Simulation summary

According to r2SCAN, the europium scandium oxide EuSc₂O₄ in Fd3̄m has a computed direct band gap of 0.26 eV.
According to optB88-vdW, vulcanite copper(II) telluride (+4.5% biaxial strain in the (001) plane) has a min. optical phonon freq. at Γ (imag. as negative) of 67.69 cm-1.
At the r2SCAN level, CrFe₃Ni₁₂ intermetallic in P4/mmm shows a net magnetization of 1.36 T and an electron spin polarisation at ε_F of -6 %.
At the r2SCAN level, CaRh6Si4 in P-6m2 shows an ε_2^inter(0.5 eV) of 36, an ε_2^inter(0.75 eV) of 31, an ε_2^inter(1 eV) of 32, an ε_2^inter(1.25 eV) of 29, an ε_2^inter(1.5 eV) of 26 and an ε_2^inter(2 eV) of 21.
At the r2SCAN level, MnCo₃Al₄ intermetallic in P4/mmm (remark: metallic, and in good metals electrons carry most of the heat) shows a B/G ratio of 1.29, a speed of longitudinal sound waves of 6.95 km/s, a speed of sound (transverse waves) of 4.29 km/s, an average elastic wave velocity v_m of 4.73 km/s, a Debye temperature (Θ_D) of 617 K and a minimal lattice thermal conductivity (k_min) of 1.7 W m⁻¹ K⁻¹.
According to r2SCAN+rVV10, Cs1 Cu1 S2 Te1 Zr1 in Cmcm has a number of 5p electrons per cesium atom in filled states of 6.0, a normalized first moment of the occupied Cs 5p projected density of states about E_F of -9.84 eV, a number of 3d electrons per copper atom in filled states of 9.7, a normalized first moment of the occupied Cu 3d projected density of states about E_F of -3.26 eV, a number of 4d electrons per zirconium atom in filled states of 2.7 and a number of 5s electrons per tellurium atom in filled states of 1.8.
At the HSE06 level, the niobium selenide Nb₂Se₉ in P1̄ shows an electron complexity factor (HSE06) of 3.1, an effective mass m* of electrons along the axis of smallest mass from the HSE06 hybrid functional of 0.58 m₀, a HSE06 electron effective mass along the heaviest direction of 4.42 m₀, a minimum vertical separation between the two lowest conduction bands near the CBM (HSE06) of 0.01 eV, an assured electron Fermi-surface complexity factor N_v*K* at the HSE06 level of 3.1 and an assured electron density-of-states effective mass (HSE06) of 2.68 m₀.
According to r2SCAN+rVV10 with HSE06 band edges, substitutional fluorine on the sulfur site in ordered CdSe₀.₅S₀.₅ in P3m1 (remark: further charges may be stable) has an ε(−/+) − E_v of 1.63 eV and an E_c − ε(−/+) of 0.11 eV.
At the HSE06 level, ordered Rb₀.₅Na₀.₅CaReO₅ in P4/nmm shows a computed band gap E_g of 3.29 eV.
According to HSE06, Rh4Ni in C2/m has a D(E) averaged from about 0.4 eV below to about 0.4 eV above E_F of 0.765 states/eV per atom, a spin polarisation in the vicinity of the Fermi level of 2.21 % and a maximum spin magnetic moment on a single atom of 1.297 Bohr magnetons.
According to MACE-MPA-0 (machine-learned potential), PdCo2Sn2 in Pmma has a ΔE_f of -0.19 eV/atom.
At the r2SCAN level, As1 B1 Ta2 in P6₃/mmc shows a DOS(E_F) of 0.20 per eV per atom.
According to r2SCAN+U, manganese pyrovanadate in P2₁/c has a number of 3d electrons per manganese atom in filled states of 5.1, an occupied Mn 3d band centre relative to the VBM of -2.47 eV, a number of 3d electrons per vanadium atom in filled states of 2.9, an occupied V 3d band centre relative to the VBM of -4.53 eV, a number of 2p electrons per oxygen atom in filled states of 4.9 and an occupied O 2p band centre relative to the VBM of -3.67 eV.
At the HSE06 level, the lanthanum ruthenium phosphide LaRu₂P₂ in Fmmm shows an average volume per atom of 17.3 A^3/atom.
According to r2SCAN + SOC, electron transport in F1 Hf1 O4 V1 in C2/m has a 300 K Seebeck coefficient when doped to 1e+18 carriers per cubic centimeter of -575 μV K⁻¹, a 300 K Seebeck coefficient when doped to 1e+19 carriers per cubic centimeter of -378 μV K⁻¹, a 300 K Seebeck coefficient when doped to 1e+20 carriers per cubic centimeter of -189 μV K⁻¹ and a 300 K Seebeck coefficient when doped to 1e+21 carriers per cubic centimeter of -46 μV K⁻¹.
At the r2SCAN level, ordered Hf₀.₅Zr₀.₅CoSb in Pm shows an elastic modulus c46 of 0.0 GPa.